CoBiS (#31) by mBEEF → cell volume 108.1 Å³, number of formula units Z 2
BaPbF6 (#166) by DFT (PBEsol) → cell volume (hexagonal axes, Z = 3) 380.0 Å³
Ba2LaNbO6 (#148) by CHGNet 0.3.0 (machine-learned potential) → unit cell volume (hexagonal axes) 501.2 Å³, number of atoms in the cell 30
Ba2CaHf3O9 (#38) by DFT (PBEsol) → unit cell volume (Z = 2) 422.0 Å³, volume per atom 14.07 Å³
In6PAs2Sb3 (Pm) by PET-MAD-S 1.6 (machine-learned potential) → unit cell volume 372.4 Å³, number of formula units Z 1
Ba2SmInSe5 (#36) by r2SCAN+D4 → cell volume 1095 Å³, number of atoms in the cell 36
Au3CuSn3 (#148) by hybrid DFT (HSE06) → unit-cell volume (hexagonal axes) 930.0 Å³, number of atoms in the cell 42
YGa3 (#221) by DFT (PBE) → unit-cell volume 78.52 Å³, number of formula units Z 1
Zn3InGaO6 (R3m) by PET-OMAD-S (machine-learned potential) → unit-cell volume (hexagonal axes, Z = 3) 388.6 Å³
NaHF2 (#166) by DFT (PBE) → unit-cell volume (hexagonal axes, Z = 3) 150.0 Å³
Bi2Te3 (#166) by r2SCAN+D4 → unit cell volume (hexagonal axes) 529.5 Å³, number of formula units Z 3, volume per atom 35.30 Å³
Ag5ScF8 (#12) by DFT (PBEsol) → volume of the conventional unit cell 430.0 Å³, number of atoms in the cell 28